Computed values

Crystal & Symmetry & Theory & Result \\
\hline
ZnInGaSnN4 & Pm, No. 6 & r2SCAN & unit cell volume 108.2 Å³; number of atoms in the cell 8 \\
Cs2PdBr4 & P4/mmm, No. 123 & HSEsol & volume of the unit cell 288.0 Å³; number of formula units Z 1 \\
Ag2VPO6 & C2/m, No. 12 & PET-MAD-S 1.6 (machine-learned potential) & unit cell volume 490.2 Å³; number of atoms in the cell 40 \\
Nb2Mn & I4/mcm, No. 140 & HSE06 & unit cell volume (Z = 4) 204.9 Å³ \\
Cu3Si4P7 & Imm2, No. 44 & r2SCAN & unit cell volume 495.0 Å³; number of atoms in the cell 28; volume per atom 17.68 Å³ \\
Zn4Se3S & P-43m, No. 215 & HSE06 & volume of the conventional unit cell 178.6 Å³; number of formula units Z 1 \\
Ti3WSSe7 & Pm & rVV10 & volume of the conventional unit cell 264.7 Å³; number of formula units Z 1 \\
Rb3K2CuAsP & R3m, No. 160 & PET-OMat-S (machine-learned potential) & unit cell volume (hexagonal axes) 791.9 Å³; number of atoms in the cell 24 \\